Calculated properties

Compound, Symmetry, Method, Result
La3ZnO, "Imma, No. 74", r²SCAN, logarithmic moment ω_log of the Eliashberg spectral function at the r2SCAN level 7.5 meV; defect-free London length λL with the r2SCAN functional 88 nm; intrinsic coherence length ξ0 from r²SCAN 114 nm; relative spread of the superconducting gap Δk across the Fermi surface in r2SCAN 64 %; electron–phonon coupling constant times mean square phonon energy in r2SCAN 142 meV²
LaThRu2As2O2, "P4mm, No. 99", r²SCAN, logarithmic moment ω_log of the Eliashberg spectral function at the r2SCAN level 17.1 meV; electron–phonon coupling constant times mean square phonon energy in r2SCAN 102 meV²
Nb3Te2, I4/mmm, r²SCAN, logarithmic moment ω_log of the Eliashberg spectral function at the r2SCAN level 14.1 meV; defect-free London length λL with the r2SCAN functional 59 nm; intrinsic coherence length ξ0 from r²SCAN 384 nm; relative spread of the superconducting gap Δk across the Fermi surface in r2SCAN 80 %; electron–phonon coupling constant times mean square phonon energy in r2SCAN 152 meV²